{"compound": "rhombohedral ordered Ga0.4Al0.6N", "space_group": "R3m", "method": "PET-OMat-S (machine-learned potential)", "unit cell volume (hexagonal axes) [Å³]": 332.6, "number of atoms in the cell": 30}